Computed values

GaAl<sub>2</sub>As<sub>3</sub> (P6<sub>3</sub>mc, hexagonal) / HSE06 / smallest vertical energy difference, up to 5 eV, between the electron band and the next band near the conduction band edge in HSE06: 0.10 eV / HSE06 limited electron DOS mass: 0.13 m_e